DFT results

formula  space group  case  experiment  method  result
geikielite (MgTiO3)  -  -  thermal conductivity = 6.7 W/(m K) (ceramic, 298 K, 1.7% porosity)  Boltzmann equation in r2SCAN  fractional contribution of intermode tunnelling to κ_ph at T = 300 K from the phonon Boltzmann equation in r2SCAN 4.69 %; lattice thermal conductivity anisotropy ratio κ_max/κ_min at 300 K (BTE, r2SCAN) 1.08; smallest eigenvalue of the κ_L tensor at 300 K (r2SCAN-BTE) 11.35 W m-1 K-1; average frequency-normalised phonon linewidth at 300 K (Boltzmann transport, r2SCAN) 1.77 %; Tr(κ_L)/3 (r2SCAN, T = 300 K) 12.0 W m-1 K-1
La6Sb3Se2S  C2/m  -  -  DFT (PBEsol)  average volume per atom 30 Å³/atom
Ni9GeAs2  P4/mmm  -  -  r2SCAN meta-GGA  ρλ along the worst axis 20.8 ×10⁻¹⁶ Ω m²
C12N2F10(110) surface  C2/c  -  -  r2SCAN+rVV10  surface formation energy 0.2 J/m^2
Ba3Sn2  P43212  -  -  r2SCAN meta-GGA  E_f -0.8 eV per atom
NaEuIrH6  F-43m  -  -  r2SCAN meta-GGA  m(Eu) 6.75 μB
BaPd5Sb2  Immm  -  -  r2SCAN meta-GGA  E_f -0.6 eV per atom
Sr2Zn2O2TeS  P3m1  hole transport  -  HSE06 with spin–orbit coupling  Seebeck coefficient (1e+18 cm⁻³ doping, 300 K) 420 uV/K; Seebeck coefficient (1e+19 cm⁻³ doping, 300 K) 222 uV/K; Seebeck coefficient (1e+20 cm⁻³ doping, 300 K) 50 uV/K
SrHfS3  Pmc21  -  -  HSE06 hybrid DFT  calculated direct band gap 1.72 eV; calculated band gap with SOC 1.59 eV; calculated spin-orbit-corrected direct band-gap energy 1.59 eV
Fr2OsF6  P-3m1  -  -  r2SCAN shifted to the HSE06 gap  calculated E_onset − E_g 1.53 eV; direct absorption onset at α = 10 μm⁻¹ 6.91 eV; α_dir(589 nm) 0.00 per μm; theoretical maximum power conversion efficiency of a 0.5 μm thick solar cell from direct absorption 1.1 %
Zr5CS5  C2/m  -  -  r2SCAN meta-GGA  absorption cross section per unit volume of a small sphere in water from 400 to 700 nm 27 μm²/μm³; absorption cross section per unit volume of a small sphere in water from 700 to 1350 nm 4.6 μm²/μm³
Mn3Cr3S8  R-3m  -  -  r2SCAN meta-GGA  E_f -1.1 eV per atom